r²SCAN with HSE06 band edges predicts that an O self-interstitial in monoclinic Au2Se4O11 (C2/c) has a number of unpaired electrons (q = +1) of 1, a number of unpaired electrons (q = 0) of 0.00 and a number of unpaired electrons (q = -2) of 0.00. r2SCAN gives orthorhombic ordered W0.0625Mo0.9375 (Cmmm) a C11 of 502 GPa, a C12 of 163 GPa, a C13 of 163 GPa, a C22 of 444 GPa, a C23 of 222 GPa and a C33 of 440 GPa. r²SCAN with HSE06 band edges predicts that N at the O position in brannerite-type cadmium metavanadate (most favourable growth environment for this defect, position 4i, (x, y, z) = (0.33, 0, 0.87)) has a formation energy (charge 0, Fermi level at VBM) of 3.97 eV and a formation energy (charge -1, Fermi level at VBM) of 5.62 eV. r2SCAN predicts that rhombohedral InCu3Y4 (R-3m) has an avg. Bader vol. (Y) of 17.2 Å³, an avg. Bader vol. (Cu) of 25.8 Å³ and an avg. Bader vol. (In) of 32.4 Å³.